First-principles data

Task: estimate the r2SCAN+rVV10 shifted to the HSE06 gap result for monoclinic C16H16O2 in P21/c.
Answer: theoretical offset of the absorption onset above the band gap 0.16 eV, threshold energy for direct absorption of 10 per micrometer 1.72 eV and ideal solar cell efficiency for a 0.5 μm thick absorber with direct absorption only 24.9 %

Task: estimate the r2SCAN+rVV10 shifted to the HSE06 gap result for Na2AcPuTe4 in P2/m.
Answer: theoretical offset of the absorption onset above the band gap 0.32 eV, threshold energy for direct absorption of 10 per micrometer 2.93 eV, α at 589 nm (direct transitions only) 1.3 per μm and ideal solar cell efficiency for a 0.5 μm thick absorber with direct absorption only 17.8 %

Task: estimate the r2SCAN shifted to the HSE06 gap result for tetragonal FeBeSi in I4mm.
Answer: theoretical offset of the absorption onset above the band gap 0.57 eV, threshold energy for direct absorption of 10 per micrometer 2.46 eV, α at 589 nm (direct transitions only) 1.2 per μm and ideal solar cell efficiency for a 0.5 μm thick absorber with direct absorption only 13.7 %

Q: What does r2SCAN+rVV10 shifted to the HSE06 gap give for trigonal NaTe3 in P-3c1?
A: The theoretical offset of the absorption onset above the band gap is 0.04 eV, the threshold energy for direct absorption of 10 per micrometer is 1.05 eV, the α at 589 nm (direct transitions only) is 79 per μm and the ideal solar cell efficiency for a 0.5 μm thick absorber with direct absorption only is 29.7 %.

Task: estimate the r2SCAN+U shifted to the HSE06 gap result for triclinic Fe3OF5 in P1.
Answer: theoretical offset of the absorption onset above the band gap 0.36 eV, threshold energy for direct absorption of 10 per micrometer 3.78 eV, α at 589 nm (direct transitions only) 0.012 per μm and ideal solar cell efficiency for a 0.5 μm thick absorber with direct absorption only 11.7 %